Q: What does r2SCAN+rVV10 give for VSnAs2 (P21)?
A: The volume of the conventional unit cell is 1651 Å³, the number of formula units Z is 20 and the volume per atom is 20.64 Å³.

Task: estimate the r2SCAN result for trigonal Li3AcP2 (P-3m1).
Answer: unit cell volume (6 atoms) 114.6 Å³

Task: estimate the SevenNet-0 (machine-learned potential) result for LaAgOS (I-4m2).
Answer: conventional cell volume (Z = 4) 321.5 Å³

Q: What does r2SCAN give for orthorhombic MnIr2 (Cmcm)?
A: The volume of the conventional unit cell (12 atoms) is 166.0 Å³.

Task: estimate the r2SCAN result for IrAu4Zn5 (P4mm).
Answer: volume of the conventional unit cell (10 atoms) 151.9 Å³ and volume per atom 15.19 Å³

Q: What does r2SCAN give for tetragonal La2Pd4GaAl3 (P-4m2)?
A: The unit cell volume (10 atoms) is 197.0 Å³.

Q: What does SevenNet-0 (machine-learned potential) give for rhombohedral Ge2SSe (R-3m)?
A: The volume of the unit cell (hexagonal axes) is 260.5 Å³ and the number of atoms in the cell is 12.

Task: estimate the r2SCAN result for hexagonal MnSn (P6/mmm).
Answer: unit cell volume 113.8 Å³ and number of atoms in the cell 6